Simulation summary

1. SrO(100) grown on Li3P(0001), lattice match 2: r2SCAN+rVV10 with HSE06 band edges valence band offset Ev(SrO) − Ev(Li3P) -2.31 eV, conduction band offset Ec(SrO) − Ec(Li3P) 1.18 eV
2. SrN2O6(100) grown on Cu2ZnSnS4(001): r2SCAN+rVV10 with HSE06 band edges valence band offset Ev(SrN2O6) − Ev(Cu2ZnSnS4) -4.28 eV, conduction band offset Ec(SrN2O6) − Ec(Cu2ZnSnS4) 0.172 eV
3. I-42d CuAlS2(101) on Cm ScAl3N4(010) [wurtzite (11-20)]: r2SCAN+rVV10 with HSE06 band edges valence band offset Ev(CuAlS2) − Ev(ScAl3N4) 1.39 eV, conduction band offset Ec(CuAlS2) − Ec(ScAl3N4) -0.52 eV
4. ZnF2(110) grown on Ge(110), lattice match 2: r2SCAN+rVV10 with HSE06 band edges valence band offset Ev(ZnF2) − Ev(Ge) -4.63 eV, conduction band offset Ec(ZnF2) − Ec(Ge) 0.856 eV
5. KI(110) grown on CuGaTe2(110): r2SCAN+rVV10 with HSE06 band edges valence band offset Ev(KI) − Ev(CuGaTe2) -1.94 eV, conduction band offset Ec(KI) − Ec(CuGaTe2) 1.58 eV
6. P4/nmm LiOH(001) on F-43m InP(110): r2SCAN+rVV10 with HSE06 band edges valence band offset Ev(LiOH) − Ev(InP) -1.04 eV, conduction band offset Ec(LiOH) − Ec(InP) 3.77 eV
7. Pnma LaScO3(100) on Pca21 Bi2MoO6(100): r2SCAN+rVV10 with HSE06 band edges valence band offset Ev(LaScO3) − Ev(Bi2MoO6) 0.02 eV, conduction band offset Ec(LaScO3) − Ec(Bi2MoO6) 2.82 eV
8. CaF2(110) grown on ilmenite-type CaSnO3(01-12): r2SCAN+rVV10 with HSE06 band edges valence band offset Ev(CaF2) − Ev(CaSnO3) -2.52 eV, conduction band offset Ec(CaF2) − Ec(CaSnO3) 2.17 eV
9. WSe2(0001) grown on TeO3(0001): r2SCAN+rVV10 with HSE06 band edges valence band offset Ev(WSe2) − Ev(TeO3) 3.28 eV, conduction band offset Ec(WSe2) − Ec(TeO3) 1.55 eV
10. Pnma Sr3SiO(010) on Fm-3m BaS(100): r2SCAN+rVV10 with HSE06 band edges valence band offset Ev(Sr3SiO) − Ev(BaS) 3.01 eV, conduction band offset Ec(Sr3SiO) − Ec(BaS) 0.628 eV
11. Cu2ZnGeS4(110) grown on As2Te3(001): r2SCAN+rVV10 with HSE06 band edges valence band offset Ev(Cu2ZnGeS4) − Ev(As2Te3) -0.73 eV, conduction band offset Ec(Cu2ZnGeS4) − Ec(As2Te3) 0.27 eV
12. NdOBr(001) grown on FeP2(101): r2SCAN+rVV10 with HSE06 band edges (remark: 4f levels left out) valence band offset Ev(NdOBr) − Ev(FeP2) -2.36 eV, conduction band offset Ec(NdOBr) − Ec(FeP2) 1.52 eV
13. Cmce BaSiN2(010) on R-3m KLaO2(10-14): r2SCAN+rVV10 with HSE06 band edges valence band offset Ev(BaSiN2) − Ev(KLaO2) 2.08 eV, conduction band offset Ec(BaSiN2) − Ec(KLaO2) 1.08 eV
14. tetragonal HfO2(101) grown on Rb2Te(111): r2SCAN+rVV10 with HSE06 band edges valence band offset Ev(HfO2) − Ev(Rb2Te) -2.92 eV, conduction band offset Ec(HfO2) − Ec(Rb2Te) 0.86 eV
15. P3121 Te(10-10) on P21212 As2SO6(001): r2SCAN+rVV10 with HSE06 band edges valence band offset Ev(Te) − Ev(As2SO6) 3.18 eV, conduction band offset Ec(Te) − Ec(As2SO6) -2.13 eV
16. La2SiO5(010) grown on BAs(110): r2SCAN+rVV10 with HSE06 band edges valence band offset Ev(La2SiO5) − Ev(BAs) -2.84 eV, conduction band offset Ec(La2SiO5) − Ec(BAs) 1.65 eV
17. CsH(110) grown on CuInS2(110): r2SCAN+rVV10 with HSE06 band edges valence band offset Ev(CsH) − Ev(CuInS2) 0.205 eV, conduction band offset Ec(CsH) − Ec(CuInS2) 2.24 eV
18. Ibam Na3AgO2(011) on C2/c LaNbO4(110): r2SCAN+rVV10 with HSE06 band edges valence band offset Ev(Na3AgO2) − Ev(LaNbO4) 1.80 eV, conduction band offset Ec(Na3AgO2) − Ec(LaNbO4) -1.17 eV
19. KI(100) grown on CsS(101): r2SCAN+rVV10 with HSE06 band edges valence band offset Ev(KI) − Ev(CsS) -1.03 eV, conduction band offset Ec(KI) − Ec(CsS) 0.982 eV
20. RbDyO2(10-14) grown on MoSe2(0001), lattice match 2: r2SCAN+rVV10 with HSE06 band edges (remark: 4f levels left out) valence band offset Ev(RbDyO2) − Ev(MoSe2) 0.0341 eV, conduction band offset Ec(RbDyO2) − Ec(MoSe2) 3.67 eV
21. XeIF7(110) grown on Lu2O3(100), lattice match 2: r2SCAN+rVV10 with HSE06 band edges valence band offset Ev(XeIF7) − Ev(Lu2O3) -0.429 eV, conduction band offset Ec(XeIF7) − Ec(Lu2O3) -1.45 eV
22. P-1 HfZrO4(001) [baddeleyite (001)] on P42/mnm RuIn3(100): r2SCAN+rVV10 with HSE06 band edges valence band offset Ev(HfZrO4) − Ev(RuIn3) -4.08 eV, conduction band offset Ec(HfZrO4) − Ec(RuIn3) 0.730 eV
23. AgInS2(101) grown on ZnSiAs2(101), lattice match 2: r2SCAN+rVV10 with dielectric-dependent hybrid r2SCAN band edges (remark: this method missed its lab check) valence band offset Ev(AgInS2) − Ev(ZnSiAs2) -0.51 eV, conduction band offset Ec(AgInS2) − Ec(ZnSiAs2) -0.53 eV
24. Fm-3m HfO2(110) on Pnma YF3(010): r2SCAN+rVV10 with HSE06 band edges valence band offset Ev(HfO2) − Ev(YF3) 3.34 eV, conduction band offset Ec(HfO2) − Ec(YF3) -1.55 eV
25. ZrS3(001) grown on RbHoS2(10-14): r2SCAN+rVV10 with HSE06 band edges (remark: 4f levels left out) valence band offset Ev(ZrS3) − Ev(RbHoS2) -1.12 eV, conduction band offset Ec(ZrS3) − Ec(RbHoS2) -2.31 eV
26. YScO3(001) grown on PrScO3(100): r2SCAN+rVV10 with HSE06 band edges (remark: 4f levels left out) valence band offset Ev(YScO3) − Ev(PrScO3) 0.24 eV, conduction band offset Ec(YScO3) − Ec(PrScO3) 0.48 eV
27. NdGaO3(100) grown on AlP(110): r2SCAN+rVV10 with HSE06 band edges (remark: 4f levels left out) valence band offset Ev(NdGaO3) − Ev(AlP) -3.31 eV, conduction band offset Ec(NdGaO3) − Ec(AlP) 0.10 eV
28. triclinic HfZrO4(101) [baddeleyite (-101)] grown on CaMg2As2(10-11): r2SCAN+rVV10 with HSE06 band edges valence band offset Ev(HfZrO4) − Ev(CaMg2As2) -3.32 eV, conduction band offset Ec(HfZrO4) − Ec(CaMg2As2) 0.20 eV
29. R-3m RbHoS2(10-14) on Pbcn CaB2O4(001): r2SCAN+rVV10 with HSE06 band edges (remark: 4f levels left out) valence band offset Ev(RbHoS2) − Ev(CaB2O4) 2.55 eV, conduction band offset Ec(RbHoS2) − Ec(CaB2O4) -1.52 eV
30. AgAlS2(101) grown on Y3Al5O12(110): r2SCAN+rVV10 with HSE06 band edges valence band offset Ev(AgAlS2) − Ev(Y3Al5O12) 2.29 eV, conduction band offset Ec(AgAlS2) − Ec(Y3Al5O12) -0.764 eV
31. C2/c YNbO4(22-1) on R-3m YOF(0001): r2SCAN+rVV10 with HSE06 band edges valence band offset Ev(YNbO4) − Ev(YOF) -0.06 eV, conduction band offset Ec(YNbO4) − Ec(YOF) -1.53 eV
32. Pnma SrHfO3(010) on P4/nmm LaSF(001): r2SCAN+rVV10 with HSE06 band edges valence band offset Ev(SrHfO3) − Ev(LaSF) -1.29 eV, conduction band offset Ec(SrHfO3) − Ec(LaSF) 2.10 eV